MgTi3N [Pm-3m] by r2SCAN+DMFT at 600 K with a fixed double counting -> magnetic ions' share of the states at the poorer edge of the gap by DMFT, taken as 0 if there is no gap or a wide band sets it 0.00 %